Computed values

With r2SCAN+U+rVV10, we obtain for Cl6 Cu1 Os1 (space group C2/m) an energy above hull of 14 meV/atom, a density of 4.25 g/cm³ and a formation energy with spin-orbit coupling of -0.642 eV/atom.
With r2SCAN+U+rVV10, we obtain for Br8 Cs1 Na1 V2 (space group R-3) an energy above hull of 81 meV/atom and a density of 3.77 g/cm³.
Calculations on alpha-tungsten trioxide (space group P4/ncc) with DFT-r2SCAN yield an energy above hull of 5 meV/atom, a cohesive energy of 6.43 eV/atom, a density of 7.11 g/cm³ and a formation energy with spin-orbit coupling of -2.293 eV/atom. In experiments on WO3 (P21/c), the cohesive energy is 2439.8 kJ/mol (atomisation enthalpy at 298 K), the density is 7.16 g/cm³ (specific gravity) and the formation enthalpy is -841 kJ/mol (298 K).
With DFT-r2SCAN, we obtain for Ca2 O6 Sr1 W1 (space group R-3) an energy above hull of 98 meV/atom, a cohesive energy of 6.06 eV/atom, a density of 5.23 g/cm³ and a formation energy with spin-orbit coupling of -2.960 eV/atom.
Calculations on Sr3AcSb2N (space group Immm) with r2SCAN+rVV10 yield an energy above hull of 0.0 meV/atom, a cohesive energy of 4.17 eV/atom, a density of 5.55 g/cm³ and a formation energy with spin-orbit coupling of -1.306 eV/atom.
With DFT-r2SCAN, we obtain for Cr2 Ge1 S6 Tl2 (space group C2/m) an energy above hull of 40 meV/atom, a cohesive energy of 3.70 eV/atom, a density of 5.30 g/cm³ and a formation energy with spin-orbit coupling of -0.698 eV/atom.
Calculations on PaCu4Ag (space group F-43m) with DFT-r2SCAN yield an energy above hull of 0.0 meV/atom, a cohesive energy of 4.21 eV/atom, a density of 11.01 g/cm³ and a formation energy with spin-orbit coupling of -0.095 eV/atom.
Calculations on Cs5PS4Cl2 (space group Amm2) with r2SCAN+rVV10 yield an energy above hull of 85 meV/atom, a cohesive energy of 3.39 eV/atom and a density of 3.28 g/cm³.
Calculations on La1 Li1 Np1 O5 (space group C2/c) with DFT-r2SCAN yield an energy above hull of 39 meV/atom, a cohesive energy of 6.17 eV/atom, a density of 6.55 g/cm³ and a formation energy with spin-orbit coupling of -3.201 eV/atom.
With r2SCAN+U, we obtain for Ca1 Fe2 Np1 O6 (space group P1) an energy above hull of 118 meV/atom, a density of 6.32 g/cm³ and a formation energy with spin-orbit coupling of -2.580 eV/atom.
With DFT-r2SCAN, we obtain for RhSbS (space group Pmn21) an energy above hull of 24 meV/atom, a cohesive energy of 4.30 eV/atom, a density of 7.37 g/cm³ and a formation energy with spin-orbit coupling of -0.647 eV/atom. Experimentally, RhSbS (pyrite-type derivative) has a density of 7.79 g/cm³ (298 K, ordered, X-ray density).
With DFT-r2SCAN, we obtain for F4 Li1 Np1 (space group C2/c) an energy above hull of 55 meV/atom, a cohesive energy of 5.39 eV/atom, a density of 6.60 g/cm³ and a formation energy with spin-orbit coupling of -3.771 eV/atom.
Calculations on RbTl2VCl5 (space group Immm) with r2SCAN+U+rVV10 yield an energy above hull of 41 meV/atom, a density of 4.59 g/cm³ and a formation energy with spin-orbit coupling of -1.505 eV/atom.
With r2SCAN+U+rVV10, we obtain for NH4Fe(SO4)2 (space group R3) an energy above hull of 0.0 meV/atom and a density of 2.80 g/cm³. Measurements on NH4Fe(SO4)2 (phase not stated) find a density of 2.49 g/cm³ (295 K).
With DFT-r2SCAN, we obtain for beta-PbAlO(BO3) an energy above hull of 0.0 meV/atom, a cohesive energy of 5.96 eV/atom, a density of 6.23 g/cm³ and a formation energy with spin-orbit coupling of -2.494 eV/atom.
Calculations on ZnAuF5 (space group P-1) with DFT-r2SCAN yield an energy above hull of 11 meV/atom, a cohesive energy of 3.11 eV/atom, a density of 6.09 g/cm³ and a formation energy with spin-orbit coupling of -1.804 eV/atom.
Calculations on Br1 Ca2 O4 P1 (space group Pbcm) with DFT-r2SCAN yield an energy above hull of 0.0 meV/atom, a cohesive energy of 5.54 eV/atom and a density of 3.57 g/cm³.
With r2SCAN+rVV10, we obtain for Ba2 O1 S1 (space group R-3m) an energy above hull of 85 meV/atom, a cohesive energy of 5.15 eV/atom and a density of 5.11 g/cm³.
With r2SCAN+rVV10, we obtain for C8H16Ag2N8Pt (space group P-1) an energy above hull of 204 meV/atom, a cohesive energy of 4.32 eV/atom, a density of 2.94 g/cm³ and a formation energy with spin-orbit coupling of -0.031 eV/atom.
With r2SCAN+rVV10, we obtain for C8H20Br2CoN4O4 (space group P21/c) an energy above hull of 336 meV/atom, a cohesive energy of 4.01 eV/atom and a density of 1.92 g/cm³.
Calculations on Ag4ZnCl6 (space group Cc) with r2SCAN+rVV10 yield an energy above hull of 41 meV/atom, a cohesive energy of 2.86 eV/atom and a density of 4.58 g/cm³.
Calculations on Ca1 Cl6 Co1 Cs2 (space group Fm-3m) with r2SCAN+U+rVV10 yield an energy above hull of 9 meV/atom and a density of 3.50 g/cm³.
With DFT-r2SCAN, we obtain for As1 Na1 Zn1 (space group P4/nmm) an energy above hull of 0.0 meV/atom, a cohesive energy of 2.35 eV/atom and a density of 4.48 g/cm³.
With r2SCAN+rVV10, we obtain for Au1 K1 Na2 S2 (space group Pnnm) an energy above hull of 28 meV/atom, a cohesive energy of 3.23 eV/atom, a density of 4.08 g/cm³ and a formation energy with spin-orbit coupling of -1.028 eV/atom.